First-principles data

Task: estimate the DFT (LDA) result for Sn4PbSi3 (R3m).
Answer: volume of the conventional unit cell (hexagonal axes) 671.9 Å³ and number of formula units Z 3

Q: What does r2SCAN+rVV10 give for AuGaTeSe (#9)?
A: The volume of the conventional unit cell (Z = 4) is 424.5 Å³.

Q: What does LAK give for AlGaP<sub>2</sub> (#31)?
A: The volume of the conventional unit cell is 167.3 Å³ and the number of formula units Z is 2.

Q: What does DFT-r2SCAN give for La<sub>4</sub>IrIn (#216)?
A: The volume of the conventional unit cell is 2944 Å³ and the number of formula units Z is 16.

Q: What does DFT-HSE06 give for HgLaScCd (#216)?
A: The volume of the conventional unit cell is 420.7 Å³, the number of atoms in the cell is 16 and the volume per atom is 26.29 Å³.

Q: What does DFT-r2SCAN give for NaCoGeO<sub>4</sub> (#174)?
A: The volume of the conventional unit cell is 195.3 Å³ and the number of formula units Z is 3.

Q: What does DFT-PBEsol give for ordered GaP<sub>0.2</sub>As<sub>0.2</sub>Sb<sub>0.6</sub> (#160)?
A: The volume of the conventional unit cell (hexagonal axes) is 769.2 Å³ and the number of atoms in the cell is 30.

Q: What does r2SCAN+D3(BJ)-ATM give for RbAgAu2Se2 (C2/m)?
A: The volume of the conventional unit cell is 344.8 Å³ and the number of formula units Z is 2.

Q: What does revPBE+D3(BJ) give for wurtzite zinc sulphide (#186)?
A: The volume of the conventional unit cell is 76.61 Å³ and the number of atoms in the cell is 4.

Q: What does DFT-r2SCAN give for LiAgNb2O6 (R3)?
A: The volume of the conventional unit cell (hexagonal axes, 30 atoms) is 349.8 Å³.

Q: What does r2SCAN+rVV10 give for columbite-type cadmium metavanadate?
A: The volume of the conventional unit cell is 393.1 Å³ and the number of atoms in the cell is 36.

Task: estimate the MACE-MPA-0 (machine-learned potential) result for ordered HgSe<sub>0.5</sub>Te<sub>0.5</sub> (#156).
Answer: volume of the conventional unit cell 136.3 Å³, number of atoms in the cell 4 and volume per atom 34.07 Å³

Task: estimate the DFT-r2SCAN result for Ca<sub>4</sub>Ni<sub>3</sub>In<sub>16</sub> (#25).
Answer: volume of the conventional unit cell 535.2 Å³ and number of atoms in the cell 23

Q: What does DFT-PBEsol give for In<sub>4</sub>GaSb<sub>3</sub>As<sub>2</sub> (#8)?
A: The volume of the conventional unit cell is 614.8 Å³ and the number of formula units Z is 2.

Task: estimate the LAK result for SnGe<sub>3</sub> (#160).
Answer: volume of the conventional unit cell (hexagonal axes) 330.3 Å³ and number of formula units Z 3

Task: estimate the DFT-r2SCAN result for Ti<sub>3</sub>O (#155).
Answer: volume of the conventional unit cell (hexagonal axes) 654.2 Å³ and number of atoms in the cell 48